Computed values

1. C11H8N4O7 (P-1): r2SCAN+rVV10 shifted to the HSE06 gap refractive index n at 21° from [100] (λ = 589 nm) 1.56, real part of the refractive index at 589 nm with the electric field 29° off the b axis 2.12, principal refractive index at 589 nm (axis inclined 39° to c) 2.42
2. monoclinic Cs$_2$Mg$_2$Te$_3$ (C2/m): r2SCAN+rVV10 shifted to the HSE06 gap n(589 nm) nearly ⊥ ab 2.27, refractive index at 589 nm for light polarized along b 2.28, refractive index n at 7° from [100] (λ = 589 nm) 2.30
3. hexagonal Ca$_3$ReH$_7$ (P6$_3$/mmc): r2SCAN shifted to the HSE06 gap n$_{⊥c}$ (λ = 589 nm) 2.23, refractive index n$_c$ at 589 nm 2.22
4. tetragonal PbCd$_4$O$_5$ (I4/m): r2SCAN shifted to the HSE06 gap with spin–orbit coupling n$_{⊥c}$ (λ = 589 nm) 2.80, refractive index n$_c$ at 589 nm 3.26
5. monoclinic GdCl$_4$ (C2/m): r2SCAN+rVV10 shifted to the HSE06 gap refractive index at 589 nm for light polarized along b 1.69, principal refractive index at 589 nm (axis inclined 40° to c) 1.70, refractive index n at 30° from [100] (λ = 589 nm) 1.85
6. CuNpCl6 (C2/m): r2SCAN+rVV10 shifted to the HSE06 gap refractive index at 589 nm for light polarized along b 2.00, refractive index n at 33° from [100] (λ = 589 nm) 2.03, principal refractive index at 589 nm (axis inclined 54° to c) 2.34
7. triclinic LiNa₂IBr₆ (P1): r2SCAN+rVV10 shifted to the HSE06 gap refractive index n at 59° from [100] (λ = 589 nm) 1.69, principal refractive index at 589 nm (axis inclined 31° to c) 2.77, refractive index n at 44° from [100] (λ = 589 nm) 3.28
8. orthorhombic YScS$_2$Br$_2$ (Pmm2): r2SCAN+rVV10 shifted to the HSE06 gap refractive index for 589 nm light polarised parallel to the a-axis 2.31, refractive index at 589 nm for light polarized along b 2.38, refractive index n$_c$ at 589 nm 2.18
9. ScIn2CrS6 (R3): r2SCAN shifted to the HSE06 gap n$_{⊥c}$ (λ = 589 nm) 3.16, refractive index n$_c$ at 589 nm 3.18
10. rhombohedral Ba$_9$Sc$_2$Si$_6$O$_{24}$ (R$\bar{3}$): r2SCAN shifted to the HSE06 gap n$_{⊥c}$ (λ = 589 nm) 1.79, refractive index n$_c$ at 589 nm 1.81
11. triclinic C$_5$H$_{16}$CrN$_2$O$_4$ (P$\bar{1}$): r2SCAN+rVV10 shifted to the HSE06 gap refractive index n at 43° from [100] (λ = 589 nm) 1.77, real part of the refractive index at 589 nm with the electric field 28° off the b axis 1.79, refractive index n at 47° from [100] (λ = 589 nm) 1.79
12. triclinic Tl$_3$MnSb$_2$S$_6$ (P$\bar{1}$): r2SCAN shifted to the HSE06 gap principal refractive index at 589 nm (axis inclined 22° to c) 3.81, refractive index n at 11° from [100] (λ = 589 nm) 4.30, real part of the refractive index at 589 nm with the electric field 43° off the b axis 4.41
13. rhombohedral CuScO$_2$: r2SCAN shifted to the HSE06 gap n$_{⊥c}$ (λ = 589 nm) 2.36, refractive index n$_c$ at 589 nm 2.16
14. Li2NpBr6 (P-31m): r2SCAN+rVV10 shifted to the HSE06 gap n$_{⊥c}$ (λ = 589 nm) 1.95, refractive index n$_c$ at 589 nm 1.91
15. orthorhombic CrThO$_4$(IO$_3$)$_2$ (P2$_1$2$_1$2$_1$): r2SCAN shifted to the HSE06 gap refractive index for 589 nm light polarised parallel to the a-axis 2.09, refractive index at 589 nm for light polarized along b 2.15, refractive index n$_c$ at 589 nm 2.23
16. triclinic C$_{12}$H$_8$FN$_3$ (P$\bar{1}$): r2SCAN+rVV10 shifted to the HSE06 gap index of refraction at 589 nm for light polarized almost perpendicular to the ac-plane 1.55, refractive index n at 29° from [100] (λ = 589 nm) 2.06, principal refractive index at 589 nm (axis inclined 36° to c) 2.39